First-principles data

- C₁₂H₁₄N₄S₂ [P1̄]: r²SCAN+rVV10 elastic constant (C45) -3.3 GPa, elastic constant (C46) 0.8 GPa, elastic constant (C56) -2.0 GPa
- Zr₂Au₆In intermetallic [C2/m]: r2SCAN meta-GGA elastic constant (C46) 3.6 GPa
- C₂₄H₁₈BrCo₂KO₈ [P1̄]: r²SCAN+rVV10 elastic constant (C24) 0.1 GPa, elastic constant (C25) -1.5 GPa, elastic constant (C26) -2.8 GPa, elastic constant (C34) 3.5 GPa, elastic constant (C35) -3.2 GPa, elastic constant (C36) -2.6 GPa
- Ca₅Au₄ intermetallic [P2₁/c]: r2SCAN meta-GGA elastic constant (C44) 20.7 GPa, elastic constant (C55) 18.5 GPa, elastic constant (C66) 20.9 GPa, elastic constant (C15) -3.4 GPa, elastic constant (C25) -2.6 GPa, elastic constant (C35) -6.2 GPa